Simulation summary

Within r2SCAN meta-GGA, Ir2O2F3 in C2/c, #15 is found to have an average QTAIM charge of Ir of 1.81 e, an average QTAIM charge of O of -0.89 e and an average QTAIM charge of F of -0.62 e. Within HSE06 hybrid DFT, Mg5S4Te in I-4, #82 is found to have a calculated E_gap of 3.86 eV. Within DD-RSH-CAM, Sr3Se2Te in P-3m1 is found to have a calculated E_g^dir of 3.625 eV. Within r2SCAN meta-GGA, the ScGa2/AlP(001) metal-semiconductor junction is found to have an interface energy of 0.50 J/m². AuV2O6 in C2/c, #15 was studied in r2SCAN meta-GGA, where its paramagnetic Curie–Weiss temperature equals -142 K. Within HSE06 + SOC, In0.4375Al0.3125Ga0.25As/In0.375Al0.4375Ga0.1875As on InP(110) is found to have a conduction band offset ΔE_c (positive if lower in In0.4375Al0.3125Ga0.25As) of 0.131 eV, a valence band offset ΔE_v (positive if lower in In0.375Al0.4375Ga0.1875As) of 0.037 eV, a calculated bandgap of In0.4375Al0.3125Ga0.25As of 1.072 eV and a calculated bandgap of In0.375Al0.4375Ga0.1875As of 1.240 eV. Within the study of a defect in HSE06 (with r2SCAN+rVV10's lattice and size correction), hydrogen in an interstitial position in HgBe2Te3 in Cmc2_1, #36 is found to have a HSE06 donor charge transition level below the conduction band minimum of 1.41 eV, an acceptor transition level of the defect above the valence band maximum (HSE06) of 0.42 eV, a HSE06-calculated depth ΔE of the deepest defect level from the closer of E_c and E_v of 0.42 eV and a HSE06 formation energy of H_i⁺ at the VBM (H2 gas reference) of 1.37 eV. Eu on Al's site in amorphous Al3O3N (mean over sites) was studied in HSE06 hybrid DFT (remark: this method missed its lab check in oxides; a learned potential made the glass), where its vertical level position in the gap measured from E_V, charge change 0 to -1 equals 4.07 eV, its vertical transition level (0 → -1), depth below the conduction band minimum equals 0.50 eV, its vertical level position in the gap measured from E_V, charge change -1 to 0 equals 1.84 eV and its vertical transition level (-1 → 0), depth below the conduction band minimum equals 2.73 eV. Ca3La2Ir3O14 in C2/m, #12 was studied in r2SCAN meta-GGA, where its average QTAIM charge of Ca equals 1.61 e, its average QTAIM charge of La equals 2.16 e, its average QTAIM charge of Ir equals 2.16 e and its average QTAIM charge of O equals -1.12 e. Within r2SCAN meta-GGA, Ba2ZnS2F2 in P-4m2, #115 is found to have a root-mean-square displacement of fluorine along the c axis at 298 K of 0.115 angstrom and an rms displacement of F perpendicular to c at 298 K of 0.104 angstrom. Within HSE06 + SOC, Hf3PN6 in Cmc2_1, #36 is found to have an intrinsic c-axis conductivity normalised by the relaxation time τ at 300 K of 750 ×10¹⁸ per Ω m s, an intrinsic c-axis conductivity normalised by the relaxation time τ at 600 K of 740 ×10¹⁸ per Ω m s and an intrinsic c-axis conductivity normalised by the relaxation time τ at 900 K of 730 ×10¹⁸ per Ω m s. an AuSn4(010)/HfGeO4(112) junction was studied in r2SCAN+rVV10 (remark: this method failed a lab check: work of separation), where its work of separation equals 1.19 J/m².